Task: estimate the DFT-r2SCAN result for BeP (space group C2/m).
Answer: unit cell volume (Z = 4) 98.13 Å³ and volume per atom 12.27 Å³

Task: estimate the r2SCAN+rVV10 result for WMo2Se6 (space group P-6m2).
Answer: conventional cell volume (9 atoms) 191.5 Å³ and volume per atom 21.28 Å³

Task: estimate the DFT-PBE result for epsilon-silver vanadium oxide.
Answer: volume of the unit cell (34 atoms) 425.7 Å³ and volume per atom 12.52 Å³

Q: What does r2SCAN+rVV10 give for MnIn16GeAs6Se36 (space group P1)?
A: The unit cell volume (Z = 1) is 1612 Å³.